First-principles data

CuInTc₂O₆ [No. 146] | r²SCAN+U | net spin moment: 0.00 μ_B/atom
CuPuBr₅ [No. 15] | r²SCAN+U+rVV10 | net spin moment: 0.57 μ_B/atom
Cu₂HgTiTe₄ [No. 111] | DFT-r2SCAN | net spin moment: 0.00 μ_B/atom
CrSe₃ [No. 14] | r²SCAN+rVV10 | net spin moment: 0.00 μ_B/atom
Be₇SiN₆ [No. 25] | DFT-r2SCAN | net spin moment: 0.00 μ_B/atom
BaAuO₂ [No. 12] | DFT-HSE06 | net spin moment: 0.00 μ_B/atom
Ti₃Co₂Cu [No. 164] | PBEsol+SOC | net spin moment: 0.17 μ_B/atom
Co₄PtPd₂Ni₃ [No. 99], at p = 20 GPa | PBEsol+SOC | net spin moment: 0.95 μ_B/atom
TiGeO₄ [No. 65] | DFT-HSE06 | net spin moment: 0.00 μ_B/atom
MoTe₂ [No. 160] | HSE06+D3 | net spin moment: 0.00 μ_B/atom
Mn₂Pd₈Te [No. 71] | DFT-r2SCAN | net spin moment: 0.00 μ_B/atom
VIr₂Pt [No. 123] | DFT-r2SCAN | net spin moment: 0.16 μ_B/atom
LaYSeS [No. 160] | DFT-PBEsol | net spin moment: 0.00 μ_B/atom
La4SnGeN [Cmcm] | DFT-r2SCAN | net spin moment: 0.06 μ_B/atom
Ac₄Pd₂ThTe₈ [No. 82] | r²SCAN+rVV10 | net spin moment: 0.00 μ_B/atom
MnVF₄ [No. 65] | r²SCAN+U | net spin moment: 0.33 μ_B/atom
Sr₃RuO₅ [No. 123] | DFT-r2SCAN (remark: the magnetic order is undecided) | net spin moment: 0.00 μ_B/atom
MgVCl₄ [No. 10] | r²SCAN+U+rVV10 | net spin moment: 0.00 μ_B/atom
Ti₄CoGa [No. 124] | DFT-r2SCAN | net spin moment: 0.14 μ_B/atom
Ag₇SiF₁₂ [No. 148] | DFT-r2SCAN | net spin moment: 0.05 μ_B/atom
HfAu₂ [No. 139] | BEEF-vdW | net spin moment: 0.00 μ_B/atom
TiVO₄ [No. 65] | DFT-PBEsol | net spin moment: 0.17 μ_B/atom
SiSe2 [P21/c] | r²SCAN+D4 | net spin moment: 0.00 μ_B/atom
CsPd2F5 [Imma] | DFT-r2SCAN | net spin moment: 0.00 μ_B/atom